Computed values

Crystal	Symmetry	Functional	Result
rubidium dibromoiodate	No. 62	r²SCAN+rVV10	volume of the conventional unit cell 577.6 Å³; number of atoms in the cell 16
Pb2TiSnO6	No. 25	SevenNet-0 (machine-learned potential)	volume of the conventional unit cell 137.7 Å³; number of atoms in the cell 10
BaRhPt2Ga4	No. 166	PBEsol	unit cell volume (hexagonal axes, 24 atoms) 449.4 Å³
Mg3CuAg4	No. 21	PBEsol	volume of the conventional unit cell (16 atoms) 265.4 Å³; volume per atom 16.59 Å³
MnTi2Se2S2	No. 12	r²SCAN	volume of the conventional unit cell (14 atoms) 271.3 Å³; volume per atom 19.38 Å³
Al4B3P7	Imm2	PET-OMat-S (machine-learned potential)	cell volume (Z = 2) 464.5 Å³; volume per atom 16.59 Å³
InAlP2	No. 115	r²SCANh	unit cell volume (4 atoms) 91.32 Å³; volume per atom 22.83 Å³
MgB2GeO6	No. 148	r²SCAN	unit cell volume (hexagonal axes, Z = 3) 260.6 Å³; volume per atom 8.685 Å³
HfTiCu	P4/nmm	r²SCAN	unit cell volume (6 atoms) 100.9 Å³; volume per atom 16.81 Å³
Ca2AuN	No. 166	PBEsol	cell volume V (hexagonal axes, Z = 3) 234.6 Å³
Mg3Lu4Al	No. 123	PBEsol	cell volume 190.4 Å³; number of formula units Z 1
V2MoRe	No. 216	mBEEF	unit cell volume (16 atoms) 222.2 Å³